The (111) surface of vacancy-ordered double perovskite Cs2SnBr6 (space group Fm-3m) (18.7 Å film) was studied in PBEsol, where its surface electron affinity equals 4.82 eV. a (0001)-oriented P$_2$S$_6$Sn surface (space group R3) (terminated by 3 S over P, from the bulk band edges) was studied in r²SCAN+rVV10, where its surface electron affinity equals 4.93 eV. a (010)-oriented GaS$_9$Y$_5$ surface (space group P$\bar{1}$) (terminated by Y over Ga, from the bulk band edges) was studied in HSE06, where its surface electron affinity equals 2.38 eV. Within HSE06, the (001) surface of Ag3SbF12 (space group P-1) (ending in half a plane of F over F and 2 F, from the bulk band edges) is found to have a surface electron affinity of 8.51 eV. Zn2GeSiAs4 (001) (space group I-4, tetragonal) (outermost layer a half-occupied layer of As, subsurface ZnSi, from the bulk band edges) was studied in r2SCAN, where its surface electron affinity equals 4.33 eV. Within HSE06, a (010)-oriented Ca$_2$N$_3$V surface (space group C2/c) (terminated by 2 Ca over 2 N, from the bulk band edges) is found to have a surface electron affinity of 0.38 eV. a (10$\bar{1}$)-oriented Ca$_2$MgMoO$_6$ surface (space group P2$_1$/c) (terminated by O over O and O, from the bulk band edges) was studied in r2SCAN, where its surface electron affinity equals 4.07 eV. Within r²SCAN+rVV10, the (001) surface of Ag3SbSe2S2 (space group C2) (ending in half a plane of Ag over Se, from the bulk band edges) is found to have a surface electron affinity of 4.98 eV. a (010)-oriented LaMoO$_4$ surface (space group C2/c) (17.2-Å-thick slab) was studied in r2SCAN, where its surface electron affinity equals 3.41 eV. Within r2SCAN, a (011) slab of scottyite (BaCu$_2$O$_7$Si$_2$) (terminated by O over O and Si, from the bulk band edges) is found to have a surface electron affinity of 4.55 eV. The (100) surface of alpha-cristobalite GeO2 (space group P41212) (10.0 Å film) was studied in r2SCAN, where its surface electron affinity equals 4.60 eV. Within HSE06, a (10$\bar{1}$1) slab of Li$_3$As (lithium arsenide) (space group P6$_3$/mmc) (terminated by Li over 2 Li, from the bulk band edges) is found to have a surface electron affinity of 2.03 eV.